Computed values

r2SCAN with HSE06 band edges predicts that Li at the Zn position (Li(Zn)) in ordered ZnGe0.5Si0.5N2 (P21, No. 4) (site 2a: 0.08 0 0.37) (remark: further charges may be stable) has a ZPL energy for electron capture by the 0 charge state of 3.42 eV, a Franck–Condon shift for electron capture at charge 0 of 0.73 eV, an average vibrational quantum for electron capture by a centre of charge 0 of 67 meV, a Huang–Rhys factor S (lower bound, electron capture, q = 0) of 11.0, a classical energy barrier to non-radiative electron capture by the defect in charge state 0 of 2.46 eV and a photoluminescence peak energy for radiative recombination of a conduction-band electron with the defect in charge state 0 of 2.68 eV.
r2SCAN+rVV10 with HSE06 band edges gives I vacancy in HfI4 (C2/c) (site 8f at 0.05 0.37 0.12) a 0–0 transition energy for hole capture starting from charge state 0 of 1.89 eV, a reorganisation energy λ for hole capture by a centre of charge 0 of 0.59 eV, an average phonon energy for hole capture in charge state 0 of 14 meV, a lower-bound Huang-Rhys factor for capture of a hole by the defect with charge 0 of 41.6, a classical nonradiative hole-trapping barrier (defect charge 0 before capture) of 0.72 eV and an emission peak energy for radiative hole capture in charge state 0 of 1.30 eV.
r2SCAN with HSE06 band edges predicts that Mg at the Na position (Mg(Na)) in Na2O5Te2 (C2/c, No. 15) (crystallographic site 8f, atomic coordinates (0.05, 0.02, 0.41)) has a 0–0 transition energy for hole capture starting from charge state 0 of 2.91 eV, a reorganisation energy λ for hole capture by a centre of charge 0 of 1.79 eV, an average phonon energy for hole capture in charge state 0 of 43 meV, a lower-bound Huang-Rhys factor for capture of a hole by the defect with charge 0 of 41.8, a classical nonradiative hole-trapping barrier (defect charge 0 before capture) of 0.18 eV and an emission peak energy for radiative hole capture in charge state 0 of 1.12 eV.
DFT-HSE06 gives a Sc monovacancy (V(Sc)) in ordered Sc0.125Ga0.875N (Cm, No. 8) a 0–0 transition energy for hole capture starting from charge state -1 of 1.75 eV, a reorganisation energy λ for hole capture by a centre of charge -1 of 0.46 eV, an average phonon energy for hole capture in charge state -1 of 52 meV, a lower-bound Huang-Rhys factor for capture of a hole by the defect with charge -1 of 8.8, a classical nonradiative hole-trapping barrier (defect charge -1 before capture) of 0.91 eV and an emission peak energy for radiative hole capture in charge state -1 of 1.30 eV.
r2SCAN+rVV10 with HSE06 band edges predicts that substitutional F (F(Se)) in trigonal Se has a 0–0 transition energy for hole capture starting from charge state -1 of 0.79 eV, a reorganisation energy λ for hole capture by a centre of charge -1 of 0.22 eV, an average phonon energy for hole capture in charge state -1 of 15 meV, a lower-bound Huang-Rhys factor for capture of a hole by the defect with charge -1 of 15.1, a classical nonradiative hole-trapping barrier (defect charge -1 before capture) of 0.36 eV and an emission peak energy for radiative hole capture in charge state -1 of 0.56 eV.
r2SCAN with HSE06 band edges gives a Li monovacancy (V(Li)) in BLi3S3 (Pnma, No. 62) (crystallographic site 8d, x/a = 0.17, y/b = 0.51, z/c = 0.6) (remark: further charges may be stable) a ZPL energy for electron capture by the 0 charge state of 2.73 eV, a Franck–Condon shift for electron capture at charge 0 of 0.91 eV, an average vibrational quantum for electron capture by a centre of charge 0 of 49 meV, a Huang–Rhys factor S (lower bound, electron capture, q = 0) of 18.8, a classical energy barrier to non-radiative electron capture by the defect in charge state 0 of 0.90 eV and a photoluminescence peak energy for radiative recombination of a conduction-band electron with the defect in charge state 0 of 1.82 eV.
r2SCAN+rVV10 with HSE06 band edges predicts that a Bi-on-Ac antisite defect (Bi(Ac)) in Ac2BiRb3S6 (C2/m, No. 12) (remark: further charges may be stable) has a 0–0 transition energy for hole capture starting from charge state -4 of 2.72 eV, a reorganisation energy λ for hole capture by a centre of charge -4 of 0.61 eV, an average phonon energy for hole capture in charge state -4 of 20 meV, a lower-bound Huang-Rhys factor for capture of a hole by the defect with charge -4 of 30.1, a classical nonradiative hole-trapping barrier (defect charge -4 before capture) of 1.85 eV and an emission peak energy for radiative hole capture in charge state -4 of 2.12 eV.
r2SCAN+rVV10 with HSE06 band edges predicts that S at the Cl position (S(Cl)) in alpha-BeCl2 has a ZPL energy for electron capture by the 0 charge state of 4.29 eV, a Franck–Condon shift for electron capture at charge 0 of 0.66 eV, an average vibrational quantum for electron capture by a centre of charge 0 of 69 meV, a Huang–Rhys factor S (lower bound, electron capture, q = 0) of 9.6, a classical energy barrier to non-radiative electron capture by the defect in charge state 0 of 4.98 eV and a photoluminescence peak energy for radiative recombination of a conduction-band electron with the defect in charge state 0 of 3.63 eV.